crystal	symmetry	functional	result
CaTl3Rb3Cl8	R-3m, #166	r2SCAN+rVV10	electron mass (in the ab plane) 0.64 m_e; electron mass (along c) 1.1 m_e
CdCa3Se4	P4/mmm, #123	r2SCAN+rVV10	electron mass (in the ab plane) 0.26 m_e; electron mass (along c) 0.23 m_e
FrF2	I4/mmm	r2SCAN meta-GGA	electron mass (along c) 30 m_e
N2H8Se2	Amm2, #38	r2SCAN+rVV10	electron mass (along a) 0.11 m_e; electron mass (along c) 1.9 m_e; electron mass (along b) 2.0 m_e
NpNaK2F6	P21/c, #14	r2SCAN meta-GGA	electron mass (at 13° from c) 0.62 m_e; electron mass (along b) 0.63 m_e; electron mass (at 13° from the normal to the bc plane) 0.64 m_e
double perovskite DySr2SbO6	-	r2SCAN meta-GGA	electron mass (along b) 0.42 m_e; electron mass (across that direction) 0.44 m_e
C11H21AlO6	P-1, #2	r2SCAN+rVV10	electron mass (at 30° from the normal to the bc plane) 9.9 m_e; electron mass (at 19° from c) 15 m_e
GaTl3Na2Br6	C2/m, #12	r2SCAN+rVV10	electron mass (along c) 0.33 m_e; electron mass (along b) 0.34 m_e; electron mass (normal to the bc plane) 0.60 m_e
TcNa2CsO4	I-42m, #121	r2SCAN meta-GGA	electron mass (in the ab plane) 2.3 m_e; electron mass (along c) 4.9 m_e
UBi2Rb3Se6	C2/m, #12	r2SCAN+rVV10	electron mass (along a) 0.45 m_e; electron mass (along b) 0.49 m_e; electron mass (normal to the ab plane) 7.5 m_e
ordered CsMg0.5Cd0.5Bi	P-4m2, #115	r2SCAN+rVV10	electron mass (in the ab plane) 0.10 m_e; electron mass (along c) 0.78 m_e
CuCe2RbS4	Cmcm, #63	r2SCAN+rVV10	electron mass (along a) 0.55 m_e; electron mass (along b) 1.0 m_e; electron mass (along c) 3.0 m_e